DFT results

AgZn in P4/nmm, tetragonal by r²SCAN → unit-cell volume 62.44 Å³, number of atoms in the cell 4
AgRbSe in P6_3/mmc, hexagonal by r²SCAN → unit cell volume 178.3 Å³, number of atoms in the cell 6
AlLa5O9 in P3m1, trigonal by LDA → cell volume 218.4 Å³, number of atoms in the cell 15
TaLu3O7 in C222_1, orthorhombic by SevenNet-l3i5 (machine-learned potential) → unit cell volume 566.8 Å³, number of atoms in the cell 44
Ca4Zn2Al in R-3m by HSE06 → unit cell volume (hexagonal axes, Z = 3) 610.2 Å³
BaPbB2O6 in R-3, rhombohedral by r²SCANh → cell volume V (hexagonal axes, Z = 3) 407.7 Å³
Pd7Co in Fm-3m, cubic by SOGGA → volume of the unit cell (Z = 4) 447.8 Å³
Mg5Bi in P-62m by PBEsol → cell volume V (6 atoms) 142.7 Å³
Sc3S2 in R-3m, rhombohedral by r²SCAN → unit-cell volume (hexagonal axes) 293.9 Å³, number of atoms in the cell 15
AlRuTi in Amm2, orthorhombic by PET-MAD-S 1.6 (machine-learned potential) → cell volume V 366.5 Å³, number of atoms in the cell 24
ordered Ga0.5Al0.5P in P-4m2, tetragonal by rSCAN → unit cell volume (4 atoms) 81.38 Å³, volume per atom 20.34 Å³
UB2 (uranium diboride) in P6/mmm, hexagonal by PBEsol → unit cell volume 32.16 Å³, number of formula units Z 1
AgYSi in P6_3/mmc, hexagonal by rev-vdW-DF2 → cell volume 123.6 Å³, number of atoms in the cell 6, volume per atom 20.59 Å³
In5KSe8 in C2/m, monoclinic by r²SCAN+rVV10 → unit-cell volume 756.8 Å³, number of formula units Z 2
Al7Co3Ti6 in Pmm2, orthorhombic by EAM (force field) → unit cell volume 255.3 Å³, number of formula units Z 1
NbP in P-6m2 by MACE-MPA-0 (machine-learned potential) → volume of the conventional unit cell (Z = 1) 30.99 Å³
CrNaS2O8 in C2/m, monoclinic by PBE+U → cell volume V 308.2 Å³, number of atoms in the cell 24
GaIrFe2 in P4/mmm, tetragonal by r²SCAN → volume of the unit cell (Z = 1) 52.64 Å³
AlLiK2P2 in Ibam, orthorhombic by HSEsol → unit cell volume (Z = 4) 538.1 Å³
Cu3SbTeS3 in R3m, rhombohedral by r²SCAN → volume of the conventional unit cell (hexagonal axes) 512.2 Å³, number of atoms in the cell 24
AgNa5Te3 in P-62m, hexagonal by PET-OMAD-S (machine-learned potential) → cell volume 288.8 Å³, number of atoms in the cell 9, volume per atom 32.09 Å³
Zr2NbTaN4 in Pmm2 by PBEsol → volume of the conventional unit cell 88.51 Å³, number of atoms in the cell 8
chalcopyrite CuBSe2 in I-42d by MS-PBEl → unit cell volume (Z = 4) 271.0 Å³
Zn4SnS5 in I4/mmm by r²SCAN → cell volume (20 atoms) 357.6 Å³
CoFe4 in I4/mmm, tetragonal by PBE → unit-cell volume (Z = 2) 115.3 Å³
Al2CO in R-3m by PBEsol → cell volume (hexagonal axes, 24 atoms) 239.1 Å³
Co4Y3Si11 in P4mm, tetragonal by r²SCAN → unit cell volume (Z = 1) 269.1 Å³
WRhCu4 in F-43m by SOGGA → unit-cell volume 289.2 Å³, number of formula units Z 4
Al3As2Sb in P3m1, trigonal by PBE+D3 → conventional cell volume 151.3 Å³, number of formula units Z 1, volume per atom 25.21 Å³
CoAl(BO3)2 in R-3 by r²SCAN → cell volume (hexagonal axes, 30 atoms) 236.4 Å³, volume per atom 7.880 Å³
Mn3CrAg2O8 in R-3m, rhombohedral by PBE+U → unit-cell volume (hexagonal axes) 505.3 Å³, number of formula units Z 3
Ta3ZrN6 in P1, triclinic by r²SCAN → cell volume (Z = 2) 264.0 Å³